## BaNiAl (P213)
r2SCAN meta-GGA results
bulk elastic modulus: 46 GPa